Calculated properties

With DFT (r2SCAN), we obtain for Al$_3$PdPt$_4$Y$_2$ (P$\bar{4}$m2) a real part of the dielectric function at 633 nm of -4.8 and an imaginary part of the dielectric function at 633 nm of 16.
With r2SCAN+rVV10, we obtain for AgBaInTe$_3$ (P2$_1$/m) a ΔE$_f$ of -0.89 eV/atom.
Calculations on the (100) surface of KLi2SbSe4 (I-42m) (7.0 Å film) with HSE12 yield a surface IP of 6.59 eV.
With DFT (r2SCAN), we obtain for FHOZn (Pnma) a Zn-site V$_{zz}$ of -2.46 ×10²¹ V/m², an EFG asymmetry parameter η at the Zn site of 0.28, an unsigned quadrupole coupling constant (QCC) of Zn of 7.25 MHz, a frequency of the uppermost Zn NQR line of 2.14 MHz, an O-site V$_{zz}$ of 10.4 ×10²¹ V/m² and an EFG asymmetry parameter η at the O site of 0.01.